First-principles data

When tetragonal Al16Ga15ScAs32 (space group I-42m) is calculated with r2SCANh, the total magnetic moment per formula unit is 0.00 μB.

When high-temperature clinopyroxene CrLiSi2O6 is calculated with DFT (r2SCAN) (remark: other calculations of this phase find no net moment), the net moment per formula unit is 3.0 μB.

When monoclinic Si27O52 (space group C2) is calculated with DFT (r2SCAN), the magnetic moment per formula unit is 0.00 μB.

When hexagonal PdKSe (space group P63/mmc) is calculated with DFT (r2SCAN), the magnetic moment is 0.00 μB per formula unit.

When Pb3HfO8 (space group P2/c) is calculated with DFT (r2SCAN), the net moment is 0.00 μB/formula unit.

We ran r2SCAN+rVV10 on tetragonal Cu2Sr5F12 (space group I4/mmm) and found that its magnetic moment is 0.00 μB/formula unit.

When MgLa3Ce3Sn (space group P-4m2) is calculated with PBEsol+SOC (remark: another spin order may be lower), the total magnetic moment is 2.04 μB per formula unit.

We ran DFT (r2SCAN) on tetragonal MoTaB (space group P4/mbm) and found that its net moment per formula unit is 0.00 μB.